Calculated properties

With DD-RSH-CAM, we obtain for a Li substitutional on Mg in MgInAlTe4 (I-4, #82) (remark: further charges may be stable) a (0/-) charge transition level above the VBM of 0.36 eV and a (0/-) charge transition level below the CBM of 2.16 eV. Calculations on ordered Ba0.25Ca0.75Te (P6_3/mmc, #194) with r²SCAN+rVV10 yield a convex hull distance ΔE_hull of 31 meV/atom, a cohesive energy per atom of 4.30 eV/atom, a density of 4.63 g/cc and a heat of formation with spin-orbit effects included of -1.934 eV/atom. Calculations on holes in BaZnSi (P6_3/mmc, #194) with HSE06 + spin-orbit coupling yield a maximum S²σ/τ at 600 K of 1.1 ×10¹⁰ W/(m K² s) and a maximum S²σ/τ at 900 K of 4.4 ×10¹⁰ W/(m K² s). With r²SCAN+rVV10 shifted to the HSE06 gap, we obtain for Tl2CdGeTe4 (I-42m) a refractive index at 589 nm (E ⊥ c) of 3.76 and a real part of the refractive index for E ∥ c at 589 nm of 4.60. With r2SCAN meta-GGA, we obtain for Ca2Rh3In (R-3m) a real permittivity ε′ at 633 nm of -9.5 and a dielectric loss factor ε″ at 633 nm wavelength of 21. With r2SCAN meta-GGA, we obtain for ScFe4Sn (F-43m, #216) an absorption cross section per unit volume of a small sphere in water from 400 to 700 nm of 14 μm²/μm³ and an absorption cross section per unit volume of a small sphere in water from 700 to 1350 nm of 5.1 μm²/μm³. Calculations on Co5Pt4 (I4/mmm, #139) with r2SCAN meta-GGA yield a formation energy per atom of -0.07 eV/atom. Calculations on magnesium hafnate (Pnma, #62) with r2SCAN meta-GGA yield an electron effective mass along b of 0.99 m0, an electron m* (∥ c) of 1.3 m0 and an electron effective mass along a of 1.4 m0.